Within r2SCAN, Mg2ZrTiN4 [P2/m] is found to have a conduction-band effective mass of 0.49 mₑ. Within PBEsol, monoclinic ordered Mg0.5Zn0.5Se0.75Te0.25 [Cm] is found to have a conduction-band effective mass of 0.12 mₑ. Within PBEsol, monoclinic ordered Cs0.5Li0.5O [C2/c] (remark: doubtful) is found to have a conduction-band effective mass of 1.01 mₑ. monoclinic Ga2AlAsTe3 [Cm] was studied in r2SCAN+rVV10, where its conduction-band effective mass equals 0.25 mₑ. cubic K6PbI8 [Fm-3m] was studied in r2SCAN+rVV10, where its conduction-band effective mass equals 0.72 mₑ. Within GLLB-SC, rhombohedral CdGaAsS [R3m] is found to have a conduction-band effective mass of 0.07 mₑ. K2NiF4-type Ba2ZrO4 (shear strain of +3% between the [001] and [100] directions) was studied in PBEsol (remark: doubtful), where its conduction-band effective mass equals 0.53 mₑ. triclinic C4H5IN2O [P-1] ((010) biaxial strain, ε = -4.5%) was studied in r2SCAN+D3(BJ)-ATM, where its conduction-band effective mass equals 1.49 mₑ. orthorhombic LiMoO2(PO4) [Pbcn] was studied in r2SCAN, where its conduction-band effective mass equals 4.20 mₑ. Within r2SCAN+rVV10, FrAt2 [C2/m] is found to have a conduction-band effective mass of 0.23 mₑ. Within mBEEF, BaFeSO6 [P312] (remark: doubtful) is found to have a conduction-band effective mass of 2.89 mₑ. Within r2SCAN+U, monoclinic Ca2LaUO6 [Pc] is found to have a conduction-band effective mass of 3.70 mₑ. triclinic C22H32N2O5 [P1] was studied in r2SCAN+rVV10, where its conduction-band effective mass equals 3.40 mₑ. rhombohedral Cu2Cd3P10 [R3m] was studied in r2SCAN, where its conduction-band effective mass equals 0.29 mₑ. Within r2SCAN, tetragonal CaZnSbF [P4/nmm] is found to have a conduction-band effective mass of 0.20 mₑ. triclinic C8H20N14Ni [P-1] was studied in r2SCAN+rVV10, where its conduction-band effective mass equals 4.10 mₑ.